[r2SCAN+SOC] TaW3Mo4Ru4Pt4 [Immm] (remark: doubtful: it includes the strain energy of another functional's geometry): ΔH_mix relative to WMoRuPt (Pmmm) and TaMoRuPt (Pmmm) = -4.047 meV atom⁻¹
[PBEsol with spin–orbit coupling] hexagonal ScZrSnC [P6₃mc]: relative increase in electrical resistivity with temperature at room temperature = 0.41 % per K, ρ(77 K) = 1.7 μΩ·cm, electrical resistivity ρ at room temperature of a 8 nm wire oriented along the most favourable of the three axes = 22 μΩ·cm, current-weighted electron mean free path at room temperature = 15 nm, τ_Drude (300 K) = 25 fs, electronic thermal conductivity from the Wiedemann–Franz law at room temperature = 48 W m-1 K-1
[r2SCAN+rVV10] monoclinic ThSe₃ [P2₁/m]: ⟨V_Bader⟩(Th) = 21.1 Å^3, ⟨V_Bader⟩(Se) = 31.7 Å^3
[r2SCAN meta-GGA] hexagonal Al(IO₃)₃(11-20) slab [P6₃], terminated by a half-occupied layer of Al over O: filled surface-state position with respect to the VB maximum = 0.41 eV, energy of the lowest unoccupied surface state below the CBM = 0.63 eV, tensile surface stress τ averaged over in-plane directions = 0.3 N/m
[r2SCAN shifted to the HSE06 gap] triclinic YZr₉O₂₀ [P1]: theoretical absorption onset relative to the band gap = 0.04 eV, direct-transition absorption coefficient α(589 nm) = 0.00 per μm, ideal solar cell efficiency η (thickness L = 0.5 μm, direct absorption) = 17.5 %
[HSE06 hybrid DFT] monoclinic CuMg₂InSe₄ [Cm]: theoretical energy band gap = 1.00 eV
[HSE06 with r2SCAN's spin-orbit shift] LaOCl on SnSe2: theoretical Eg(SnSe₂) = 1.45 eV, theoretical Eg(LaOCl) = 5.90 eV
[r2SCAN meta-GGA] rhombohedral ScHfSb₂ [R-3m]: plasma energy ħω_p = 4.34 eV, RMS Fermi velocity = 5.96 ×10⁵ m/s, bulk resistivity × electron mean free path = 16.4 ×10⁻¹⁶ Ω m², lowest plasma frequency ωp = 4.00 eV, maximum plasma energy ħω_p = 4.50 eV, product of bulk resistivity and mean free path (ρ0λ) along the optimal axis = 15.2 ×10⁻¹⁶ Ω m²
[r2SCAN+rVV10] monoclinic Cs₂RbTl₃Br₆ [C2/m]: Vzz(Cs) = -2.29 ×10²¹ V/m², ηQ(Cs) = 0.42, magnitude of the Cs quadrupole coupling constant = 0.190 MHz, highest nuclear quadrupole resonance frequency of cesium = 0.040 MHz, Vzz(Rb) = -1.69 ×10²¹ V/m², ηQ(Rb) = 0.31
[r2SCAN meta-GGA] monoclinic Zr₆Fe₂N [P2₁/c]: maximum spin moment within an atomic sphere = 1.51 Bohr magnetons, energy of the lowest competing magnetic order relative to the lowest altermagnetic order = -38 meV per magnetic atom
[HSE06 hybrid DFT] monoclinic Li₂ThSnSe₄ [P2/m], -3% biaxial strain in the (001) plane, other dimensions held: theoretical energy band gap = 0.94 eV
[r2SCAN meta-GGA] tetragonal KSr₃Hf₂Nb₂O₁₂ [P-4m2]: signed spin polarisation of the current (majority +, minority −) = 0.00 %, ωp,min over all directions = 2.48 eV, free-carrier plasma frequency along the direction where it is highest = 2.54 eV, resistivity–MFP product = 31.6 10⁻¹⁶ Ω m², ρ0λ along the optimal transport axis = 31.3 10⁻¹⁶ Ω m², ρλ along the worst axis = 32.1 10⁻¹⁶ Ω m²